r2SCAN+rVV10 run on C4H6O4 (space group P21/c) finished: elastic modulus c11 = 72.7 GPa, elastic modulus c12 = 14.6 GPa, elastic modulus c13 = 44.5 GPa, elastic modulus c22 = 25.0 GPa, elastic modulus c23 = 8.1 GPa, elastic modulus c33 = 51.4 GPa
r2SCAN with HSE06 band edges run on CsBaB3O6 (space group P321), B monovacancy, Wyckoff position 6g (0.2, 0.58, 0.71) finished: no. of unpaired e⁻ (charge +1) = 0.00, no. of unpaired e⁻ (charge 0) = 1, no. of unpaired e⁻ (charge -1) = 0.00, no. of unpaired e⁻ (charge -2) = 1, no. of unpaired e⁻ (charge -3) = 0.00
r2SCAN+rVV10 run on bilayer VS2Cl2 finished: out-of-plane interlayer force constant per unit area = 46.4 GPa/nm, shear stiffness = 10.3 GPa/nm, spacing between the closest atomic planes of the two layers = 2.35 Å
r2SCAN+rVV10 run on LaNbO4(110) with a trigonal SiO2(01-11) overlayer finished: work of separation (WoS) = 1.29 J m⁻², closest atomic contact across the interface = 1.62 Å, interface dipole barrier = 2.16 eV
PBEsol run on Sr4BiBr5 (space group C2/m) finished: frequency of the lowest Γ-point optical mode (negative values denote imaginary frequencies) = 26.64 cm-1
r2SCAN run on La2InSn (space group Imma) finished: resistivity–mean free path product along the worst axis = 27.6 ×10⁻¹⁶ Ω m²
r2SCAN run on NiPd2Cu (space group Fm-3m) finished: absorption cross section per particle volume (C_abs/V) for a small sphere immersed in water, 400 to 700 nm = 17 μm²/μm³, absorption cross section per particle volume (C_abs/V) for a small sphere immersed in water, 700 to 1350 nm = 3.3 μm²/μm³
r2SCAN+U run on K2MnF4 (110) surface (space group I4/mmm), outermost layer half a plane of F, subsurface K2MnF2 finished: energy of occupied surface states above the valence band maximum = 0.12 eV, empty surface state depth below EC = 0.16 eV, average surface stress (fxx + fyy)/2 (positive in tension) = 0.2 N/m
r2SCAN+rVV10 run on C13H11N3O2Os (space group P-1) finished: energy above the ground-state hull = 217 meV/atom, cohesion energy = 5.28 eV/atom, density ρ = 2.43 g/cm3, formation energy per atom including spin-orbit coupling = -0.121 eV/atom
r2SCAN run on BaAgSF (space group P4/nmm) finished: net magnetic moment μ = 0.0 Bohr magnetons per atom
r2SCAN run on Ag2CdSiTe4 (010) surface (space group Pc) finished: valence band maximum below the vacuum level = 5.4 eV
r2SCAN run on Nb2PdAu (space group P4/mmm) finished: elastic modulus c11 = 248 GPa, elastic modulus c12 = 195 GPa, elastic modulus c13 = 150 GPa, elastic modulus c33 = 314 GPa, elastic modulus c44 = 120 GPa, elastic modulus c66 = 125 GPa
r2SCAN with HSE06 band edges run on 8H-SiC (space group P63mc), Ti at the Si position, Wyckoff position 2b at (1/3, 2/3, 0.38), growth conditions that minimize the defect formation energy finished: formation energy E_f of the defect with charge 0 for a Fermi level at the top of the valence band = 2.34 eV, formation energy E_f of the defect with charge -1 for a Fermi level at the top of the valence band = 5.32 eV
r2SCAN run on Pd4Cu (space group I4/mmm) finished: Cu local moment = 0.05 μB
AMSET without the carriers' screening of phonons (r2SCAN's bands fitted to HSE06's, with spin-orbit coupling) run on LiMoO2 (space group P-1) finished: POP share of the total electron scattering rate at 900 K (pure crystal) = 96 %, n-type power factor anisotropy at 900 K (AMSET, best-axis peak over worst-axis value at the same doping) = 126.4, (S²σ)_max along the best-performing axis (n-type, T = 900 K, AMSET) = 41.0 μW/(cm K²), electrical conductivity σ calculated with AMSET for 10¹⁹ cm⁻³ electron doping at 900 K = 6 S/cm, electron mobility at n = 10¹⁹ cm⁻³ and 900 K (AMSET) = 4 cm2/V·s
r2SCAN run on Ba2AlSn2 (space group C2/m), Al/Sn site exchange, charge: 0 finished: swap energy ΔE_swap for two nearby atoms = 0.16 eV
PBEsol run on Al7As3Sb4 (space group R3m) finished: formation enthalpy = -0.2 eV/atom
r2SCAN+D3(BJ) run on PdO2F5 (space group P1), [001] axis strained uniaxially by -2.4% finished: maximum first-shell bond length around fluorine = 2.115 Å, mean transverse strain ε_trans = 0.921 %
r2SCAN run on Ba3InSi (space group C2/m) finished: elastic modulus c11 = 31.3 GPa, elastic modulus c12 = 11.3 GPa, elastic modulus c13 = 6.4 GPa, elastic modulus c22 = 34.1 GPa, elastic modulus c23 = 11.8 GPa, elastic modulus c33 = 38.8 GPa
r2SCAN run on La3Mn2Ge7 (space group Cmmm) finished: principal EFG component Vzz at the Mn site = -1.98 ×10²¹ V/m², EFG asymmetry parameter η at the Mn site = 0.50, absolute value of the nuclear quadrupole coupling constant of manganese = 15.8 MHz, position of the highest-frequency peak in the manganese NQR spectrum = 4.53 MHz
r2SCAN run on Ti4N5 (space group I4/m) finished: bulk modulus = 237 GPa
r2SCAN run on TbPt2Sn (space group P63/mmc) finished: shear modulus μ = 53 GPa, tensile modulus = 142 GPa
HSE06 run on ordered BeTe0.5Se0.5 (space group I-42d) finished: computed electronic band gap = 2.9 eV
Meep, on r2SCAN+rVV10 with the gap of G₀W₀@r2SCAN run on In4GeSb2Te (space group I-42m), gap: G0W0, wavelength: 193, period: 100, width: 30, height: 150 finished: wire-grid polarizer extinction ratio at 193 nm = 11.1 dB, wire-grid transmission for the passed polarisation at 193 nm = 28 %